First-principles data

DFT (r2SCAN) predicts that V$_2$ReO$_6$ in C2/m has a net moment per formula unit of 5.00 μB.

DFT (r2SCAN) predicts that K2NiF4-type Sr$_2$CrO$_4$ (remark: other calculations of this phase find no net moment) has a magnetic moment of 2.00 μB per formula unit.

DFT (r2SCAN) gives cadmium diarsenide in I4$_1$22 a magnetic moment per formula unit of 0.00 μB.

r²SCAN+U gives LiBaPuO$_5$ in C2/c a net magnetic moment of 0.00 μB per formula unit.

DFT (r2SCAN) predicts that double perovskite barium magnesium tungstate has a magnetic moment of 0.00 μB per formula unit.

DFT-PBEsol predicts that CuBiF$_4$ in Cmmm has a total spin moment of 0.08 μB per formula unit.

DFT (r2SCAN) predicts that Co$_3$RuIr$_{12}$ in P4/mmm has a magnetic moment per formula unit of 0.00 μB.

r²SCAN+rVV10 gives caesium hexafluorobismuthate in R-3 a total magnetic moment per formula unit of 0.00 μB.

DFT (r2SCAN) gives NaLi2As in Imm2 a magnetic moment of 0.00 μB/formula unit.

DFT (r2SCAN) gives NaLuHf2O6 in R3 a total magnetic moment of 0.00 μB/formula unit.

DFT (r2SCAN) gives TiNbTc2 in Fm-3m a net magnetic moment of 0.00 μB per formula unit.

r²SCAN+U+rVV10 predicts that rubidium hexafluorotitanate(IV) in P-3m1 has a total magnetic moment of 0.00 μB per formula unit.

LDA (VWN) gives TiReSeTe$_3$ in P3m1 (remark: doubtful) a magnetic moment per formula unit of 0.00 μB.

DFT (r2SCAN) predicts that LiBe$_2$As$_2$ in P-3m1 has a net moment per formula unit of 0.00 μB.

r²SCAN+rVV10 gives LiZrRuRh in F-43m a net moment per formula unit of 0.00 μB.

DFT-PBE predicts that cubic antiperovskite Ni$_3$CuN has a total spin moment per formula unit of 0.73 μB.

DFT (r2SCAN) predicts that Li$_2$Hf$_2$RhPtAlSn in R3m has a net moment per formula unit of 0.00 μB.

r²SCAN+rVV10 predicts that Ba$_6$Bi$_2$PTe in P2$_1$/c has a net magnetic moment of 0.98 μB per formula unit.

HSEsol gives CsKAu$_2$Cl$_6$ in Cm a total spin moment per formula unit of 0.00 μB.

DFT (r2SCAN) gives Li$_4$RuCoO$_6$ in C2 a net magnetic moment of 0.00 μB/formula unit.

r²SCANh predicts that Si$_3$As$_4$ in P-43m has a total spin moment of 0.00 μB/formula unit.

DFT-PBE predicts that CsRhSn4 in I4/mcm has a total spin moment of 0.00 μB/formula unit.

r²SCAN+U gives Li$_2$Ni(PO$_4$)F in Pnma a total magnetic moment of 0.00 μB/formula unit.

DFT-PBEsol gives MnBeSe2 in I-42d (remark: not the ground state) a magnetic moment per formula unit of 5.00 μB.

hybrid DFT (HSE06) predicts that MgCu$_3$O$_4$ in Cmmm (remark: another spin order may be lower) has a total spin moment of 3.00 μB/formula unit.

PBEsol+SOC predicts that FeCuN in P4/nmm (remark: another spin order may be lower) has a total magnetic moment of 1.97 μB per formula unit.

hybrid DFT (HSE06) predicts that MgZnTi2O6 in R3 has a total magnetic moment per formula unit of 0.00 μB.

DFT-PBE gives Ni$_2$AlFe in P4/mmm (remark: another spin order may be lower) a total magnetic moment of 3.34 μB/formula unit.

DFT (r2SCAN) predicts that Pu$_2$SOF$_2$ in I222 (remark: another spin order may be lower) has a net moment of 10.00 μB/formula unit.

DFT-PBE predicts that BaLaTe2 in R-3m has a magnetic moment per formula unit of 0.00 μB.

revTPSS predicts that HfVO4 in P-4m2 (remark: another spin order may be lower) has a total spin moment per formula unit of 1.00 μB.

r²SCAN+rVV10 gives Mo$_2$S$_7$ in P3m1 a total spin moment of 0.00 μB/formula unit.